Sr4CrRe2O12 (space group R-3m) by r2SCAN+U -> magnetic moment 0.11 μB/atom